Simulation summary

vdW-DF-cx run on SbTe3 (Cmcm) finished: volume of the unit cell (Z = 4) = 490.2 Å³
PET-MAD-S 1.6 (machine-learned potential) run on BaSiF (R-3m) finished: conventional cell volume (hexagonal axes) = 411.7 Å³, number of formula units Z = 6, volume per atom = 22.87 Å³
r2SCAN meta-GGA run on Sr2OI2 (Ibam) finished: conventional cell volume (Z = 4) = 643.3 Å³, volume per atom = 32.16 Å³
PET-OMat-S (machine-learned potential) run on KRbInCuCl6 (F-43m) finished: cell volume V (40 atoms) = 1059 Å³